With RPBE, we obtain for ordered PbSe0.5Te0.5 (R-3m, no. 166) a unit cell volume (hexagonal axes) of 406.6 Å³ and a number of atoms in the cell of 12.